Simulation summary

Compound & Space group & Method & Result \\
\hline
strontium holmium nickel hydride (SrHoNiH5) & P2_1/c, No. 14 & r2SCAN meta-GGA & shear elastic modulus 21 GPa; tensile modulus 56 GPa \\
AlVO4 & C2/m & r2SCAN meta-GGA & shear elastic modulus 87.4 GPa; tensile modulus 225 GPa; Poisson's ratio 0.29; mass per unit volume 3.70 g/cm³; bulk modulus 169 GPa; universal elastic anisotropy index 0.29 \\
strontium holmium rhodium oxide (Sr3HoRhO6) & R-3c, No. 167 & r2SCAN meta-GGA & shear elastic modulus 66.3 GPa; tensile modulus 168 GPa; Poisson's ratio 0.27; mass per unit volume 6.69 g/cm³; bulk modulus 118 GPa; universal elastic anisotropy index 0.31 \\
ruthenium gallium germanide (Ru4GaGe3) & Im-3m, No. 229 & r²SCAN+rVV10 & shear elastic modulus 80 GPa; tensile modulus 216 GPa \\
hafnium molybdenum oxide (Hf2MoO6) & P-1, No. 2 & r²SCAN+rVV10 & shear elastic modulus 116 GPa; tensile modulus 300 GPa \\
Be5O4F2 & Amm2, No. 38 & r2SCAN meta-GGA & shear elastic modulus 89 GPa; tensile modulus 226 GPa \\
lanthanum niobium oxide (LaNb2O6) & C2/m, No. 12 & r2SCAN meta-GGA & shear elastic modulus 61 GPa; tensile modulus 159 GPa \\
ordered MgTe0.75Se0.25 & R3m, No. 160 & r²SCAN+rVV10 & shear elastic modulus 13.9 GPa; tensile modulus 37.4 GPa; Poisson's ratio 0.35; mass per unit volume 3.69 g/cm³; bulk modulus 40.8 GPa; universal elastic anisotropy index 1.1 \\